DFT results

Ta2AuC (P63/mmc); r²SCAN; ρλ along the worst axis: 12.7 ×10⁻¹⁶ Ω m²
Ti2Pt2GeC (R3m); HSE; theoretical direct band gap: 1.252 eV
FrRb2SiF7 (P4/mbm); r²SCAN shifted to the HSE06 gap; refractive index in the long-wavelength limit: 1.47; optical permittivity ε_opt: 2.15; index of refraction n for 589 nm light: 1.47; Δn(λ → ∞): 0.007; birefringence at 589 nm: 0.008; Abbe value: 100
Sr3Mn2Cu2As4 (P-3m1); r²SCAN; average atomic basin volume of strontium from Bader analysis: 19.0 Å³; average atomic basin volume of manganese from Bader analysis: 15.2 Å³; average atomic basin volume of copper from Bader analysis: 18.2 Å³; average atomic basin volume of arsenic from Bader analysis: 31.5 Å³
LaTaO4 (lanthanum tantalate) (P2/c); r²SCAN; bulk modulus: 146 GPa
BaHf(PO4)2 (C2/m), interstitial O; HSE; (2+/+) CTL above the VBM: 0.08 eV; (2+/+) CTL below the CBM: 6.75 eV; (+/0) CTL above the VBM: 1.78 eV; donor ionization energy (+/0): 5.05 eV; (0/2-) CTL above the VBM: 3.53 eV; (0/2-) CTL below the CBM: 3.29 eV
LaGaIrO6 (P-31c), at 300 K; r²SCAN; κL along a: 3.8 W m-1 K-1; κ_lat (b axis): 3.8 W m-1 K-1; κL along c: 3.3 W m-1 K-1
HfZrO4 (HZO) (Pc), complex of a lanthanum atom occupying a hafnium lattice site and an aluminum atom occupying a zirconium lattice site, compositionally ordered alloy; HSE (remark: the host may rearrange around Al_Zr–La_Hf(+1); the host may rearrange around Al_Zr–La_Hf(0)); (+/0) CTL above the VBM: 0.60 eV; donor ionization energy (+/0): 4.99 eV
Fe2AlGa3O8 (R-3m); MACE-MPA-0 (machine-learned potential) (remark: not the ground state); atomic volume: 10.9 Å³/atom
Pb4SBr6 (Cm); r²SCAN+rVV10; energy separation between the two highest valence bands: 0.16 eV
orthorhombic perovskite sodium tantalate (Pnma); DD-RSH-CAM with spin-orbit coupling; theoretical DD-RSH-CAM direct–fundamental gap difference Eg,dir − Eg: 0.00 eV
KCo2CrCl8 (R-3); HSE; theoretical band-gap energy: 2.98 eV